| compound | symmetry | method | result |
|---|---|---|---|
| tetragonal PbRb | #142 | r2SCAN | shortest Pb–Pb bond length 3.11 Å; NN Rb–Pb separation 3.87 Å |
| monoclinic Y6CP2Te3 | #12 | r2SCAN | NN Y–C separation 2.58 Å; NN Y–P separation 2.80 Å; NN Y–Te separation 3.08 Å |
| monoclinic ScAgSrSe3 | #11 | r2SCAN | NN Ag–Se separation 2.60 Å; NN Sc–Se separation 2.73 Å; NN Sr–Se separation 3.11 Å |
| Sr2Pd3Sb3 | Immm | r2SCAN+rVV10 | NN Pd–Sb separation 2.57 Å; NN Sr–Sb separation 3.41 Å; NN Sr–Pd separation 3.42 Å |
| TiCo6Ga5 | Cmmm | r2SCAN | NN Co–Ga separation 2.47 Å; NN Ti–Co separation 2.50 Å |
| orthorhombic V2BaK4S8 | #72 | r2SCAN+rVV10 | NN V–S separation 2.13 Å; NN Ba–S separation 3.17 Å; NN K–S separation 3.17 Å |
| tetragonal Pt6UY | #123 | r2SCAN | shortest Pt–Pt bond length 2.90 Å; NN U–Pt separation 2.90 Å; NN Y–Pt separation 2.91 Å |
| SmTiO3 | Pnma | r2SCAN+U | NN Ti–O separation 2.03 Å; NN Sm–O separation 2.31 Å |
| rhombohedral AlAg4Mg2Ca | #166 | r2SCAN | NN Ag–Al separation 2.62 Å; NN Mg–Ag separation 2.76 Å; NN Ca–Ag separation 3.15 Å |
| tetragonal Pd9CoCr2 | #123 | r2SCAN | NN Co–Pd separation 2.73 Å; NN Cr–Pd separation 2.73 Å; shortest Pd–Pd bond length 2.73 Å |
| monoclinic MnZn2TeO6 | #15 | r2SCAN+U | NN Te–O separation 1.91 Å; NN Zn–O separation 1.93 Å; NN Mn–O separation 2.13 Å |
| orthorhombic InAu5Cu6 | #65 | r2SCAN | NN Cu–Au separation 2.67 Å; NN Cu–In separation 2.74 Å |
| orthorhombic Sn2K2CsBr7 | #44 | r2SCAN+rVV10 | NN Sn–Br separation 2.67 Å; NN K–Br separation 3.05 Å; NN Cs–Br separation 3.88 Å |
| orthorhombic AuPtNb | #63 | r2SCAN | NN Nb–Pt separation 2.81 Å; shortest Au–Au bond length 2.83 Å |
| tetragonal Nb2CaK2O7 | #139 | r2SCAN | NN Nb–O separation 1.85 Å; NN Ca–O separation 2.71 Å; NN K–O separation 2.74 Å |
| tetragonal MoCs2I2Cl4 | #139 | r2SCAN+U+rVV10 | NN Mo–Cl separation 2.39 Å; NN Mo–I separation 2.81 Å; NN Cs–Cl separation 3.77 Å |